Computed values

compound; space group; functional; remark; result
strontium yttrium copper telluride (SrYCuTe₃); No. 63; HSE06+SOC; -; undoped Seebeck coefficient with scattering by density of states (600 K) 103 μV/K
Y₂Se₂S; No. 63; HSE06+SOC; -; "undoped Seebeck coefficient with scattering by density of states (600 K) -154 μV/K; undoped Seebeck coefficient with scattering by density of states (900 K) -184 μV/K"
Ba2BiInSe5; Cmc21; r2SCAN+SOC; -; undoped Seebeck coefficient with scattering by density of states (900 K) -554 μV/K
SbTeSe; No. 12; HSE06+SOC; -; "undoped Seebeck coefficient with scattering by density of states (300 K) -191 μV/K; undoped Seebeck coefficient with scattering by density of states (600 K) -169 μV/K; undoped Seebeck coefficient with scattering by density of states (900 K) -138 μV/K"
strontium calcium phosphide (Sr₈CaP₆); No. 148; r2SCAN+SOC; The undoped crystal's own electrons and holes change the coefficient by 10 μV/K or more up to 10¹⁸ per cm³ at 900 K, and the second set's often at heavier doping and lower temperature too. Those values hang on the gap, and on giving electrons and holes the same relaxation time. r2SCAN usually makes a gap too narrow. HSE06 gives these bands a gap of 1.23 eV; "undoped Seebeck coefficient with scattering by density of states (600 K) -141 μV/K; undoped Seebeck coefficient with scattering by density of states (900 K) -150 μV/K"
rhombohedral Bi; No. 166; r2SCAN+SOC; The undoped crystal's own electrons and holes change the coefficient by 10 μV/K or more up to 10¹⁹ per cm³ at 300 K, up to 10²⁰ at 600 K and up to 10²⁰ at 900 K, and the second set's often at heavier doping and lower temperature too. Those values, of which some even have their sign reversed, hang on the overlap, and on giving electrons and holes the same relaxation time. r2SCAN can close a real gap. HSE06 gives these bands no gap; "undoped Seebeck coefficient with scattering by density of states (300 K) -79 μV/K; undoped Seebeck coefficient with scattering by density of states (600 K) -60 μV/K; undoped Seebeck coefficient with scattering by density of states (900 K) -44 μV/K"
Cu₂ZnSiTe₂Se₂; No. 5; HSE06+SOC; -; "undoped Seebeck coefficient with scattering by density of states (600 K) -935 μV/K; undoped Seebeck coefficient with scattering by density of states (900 K) -621 μV/K"
silver cadmium gallium telluride (AgCd₂GaTe₄); No. 121; HSE06+SOC; -; "undoped Seebeck coefficient with scattering by density of states (600 K) -989 μV/K; undoped Seebeck coefficient with scattering by density of states (900 K) -660 μV/K"
Y3BiO3; C2/m; HSE06+SOC; -; "undoped Seebeck coefficient with scattering by density of states (600 K) 638 μV/K; undoped Seebeck coefficient with scattering by density of states (900 K) 450 μV/K"
Sr3LaP3; P213; HSE06+SOC; -; undoped Seebeck coefficient with scattering by density of states (900 K) 939 μV/K
Ni3Ti-type HfPd₃; -; HSE06+SOC; -; "undoped Seebeck coefficient with scattering by density of states (300 K) 6 μV/K; undoped Seebeck coefficient with scattering by density of states (600 K) 13 μV/K; undoped Seebeck coefficient with scattering by density of states (900 K) 19 μV/K"
barium copper arsenide (BaCuAs); No. 194; r2SCAN+SOC; The undoped crystal's own electrons and holes change the coefficient by 10 μV/K or more up to 10²⁰ per cm³ at 300 K, up to 10²⁰ at 600 K and up to 10²⁰ at 900 K, and the second set's often at heavier doping and lower temperature too. Those values, of which some even have their sign reversed, hang on the overlap, and on giving electrons and holes the same relaxation time. r2SCAN can close a real gap. HSE06 gives these bands a gap of 0.10 eV; "undoped Seebeck coefficient with scattering by density of states (300 K) 26 μV/K; undoped Seebeck coefficient with scattering by density of states (600 K) 39 μV/K; undoped Seebeck coefficient with scattering by density of states (900 K) 38 μV/K"
Cu2ZrSeS2; C2/m; r2SCAN+SOC; The undoped crystal's own electrons and holes change the coefficient by 10 μV/K or more up to 10¹⁸ per cm³ at 600 K and up to 10¹⁹ at 900 K, and the second set's often at heavier doping and lower temperature too. Those values hang on the gap, and on giving electrons and holes the same relaxation time. r2SCAN usually makes a gap too narrow. HSE06 gives these bands a gap of 1.23 eV; undoped Seebeck coefficient with scattering by density of states (900 K) -95 μV/K
calcium cadmium arsenide (CaCd₂As₂); No. 164; HSE06+SOC; -; "undoped Seebeck coefficient with scattering by density of states (600 K) -731 μV/K; undoped Seebeck coefficient with scattering by density of states (900 K) -486 μV/K"